Computed values

Formula; Symmetry; Method; Remark; Result
Nb10V14GaSn7H2; No. 47; r²SCAN; -; "unit cell volume 550.5 Å³; number of formula units Z 1"
KBrF; No. 139; r²SCAN; -; "cell volume V (12 atoms) 285.9 Å³; volume per atom 23.83 Å³"
V2AuAl; No. 139; r²SCAN; -; unit cell volume (8 atoms) 118.9 Å³
Ge2SSe; No. 26; LDA; -; "unit cell volume 161.0 Å³; number of atoms in the cell 8"
Zn3STe2; No. 9; PBEsol; -; "unit-cell volume 589.6 Å³; number of atoms in the cell 24"
SrGaN; No. 129; LDA; -; "cell volume V 105.4 Å³; number of formula units Z 2"
HfSSe; No. 156; HSE06+D3(BJ); -; "unit cell volume 269.3 Å³; number of formula units Z 4"
RuCu3; No. 221; LDA; -; "conventional cell volume 46.43 Å³; number of formula units Z 1"
PbSi5Ge6; No. 156; PBEsol; -; cell volume (Z = 1) 271.7 Å³
HfVAl2; No. 139; HISS; -; "cell volume 131.1 Å³; number of atoms in the cell 8; volume per atom 16.38 Å³"
Sc2InN3; No. 139; HSE06; -; conventional cell volume (Z = 2) 140.7 Å³
Sc3PdGa2; No. 123; r2SCAN+SOC; -; cell volume V (Z = 1) 110.4 Å³
Mg7Si4O14(OH)2; C2; PBE+D3; -; "volume of the conventional unit cell 543.5 Å³; number of formula units Z 2"
ZrRuTe; No. 216; revTPSS; -; "volume of the unit cell 244.6 Å³; number of atoms in the cell 12"
Sn2S3Se; No. 164; r2SCAN+D3(BJ); -; "cell volume V 286.5 Å³; number of formula units Z 2"
LiZrRhPb; F-43m; BLYP; -; "unit cell volume 297.1 Å³; number of formula units Z 4; volume per atom 18.57 Å³"
Zr8O15; No. 25; r²SCAN; -; "unit cell volume 269.1 Å³; number of atoms in the cell 23"
Ca2Ir4ZnGa3; No. 115; PBEsol; -; "conventional cell volume 177.4 Å³; number of formula units Z 1"
CoPTe; No. 198; WC; -; volume of the unit cell (12 atoms) 192.8 Å³
Pb2ZnS2Se; No. 36; r²SCAN; -; "conventional cell volume 693.7 Å³; number of formula units Z 4"
CsRb3Te3S3; No. 1; r2SCAN+rVV10; -; cell volume V (10 atoms) 350.6 Å³
TaRu2Co; No. 123; MS2; -; unit cell volume (Z = 1) 53.71 Å³
Nb6C5N; No. 162; SevenNet-0 (machine-learned potential); -; unit cell volume (Z = 1) 136.2 Å³
InAl3Sb4; No. 160; PBEsol; -; "cell volume (hexagonal axes) 731.2 Å³; number of formula units Z 3"
InGaScSb3; No. 107; MACE-MPA-0 (machine-learned potential); -; cell volume V (12 atoms) 330.0 Å³
Pt3PdCoNiSi6; No. 6; HSE06; -; "unit cell volume 158.7 Å³; number of formula units Z 1"
Cu3PaTe4; No. 215; r²SCAN; -; volume of the unit cell (Z = 1) 232.4 Å³
SrCa2VF8; No. 10; r2SCAN+U; -; volume of the unit cell (12 atoms) 164.2 Å³
TiNbCo2Cu; No. 40; r²SCAN; -; "cell volume (40 atoms) 537.0 Å³; volume per atom 13.42 Å³"
ZnPbSTe; R3m; LDA; doubtful: it relaxed to a cell whose proportions differ from the given one's by over 8%; unit cell volume (hexagonal axes, Z = 3) 283.3 Å³
Li3CrO4Cl; P4/nmm; r²SCAN; -; "unit-cell volume (18 atoms) 215.3 Å³; volume per atom 11.96 Å³"
Ra3Ge4Se; No. 140; r²SCAN; -; unit cell volume (Z = 4) 1092 Å³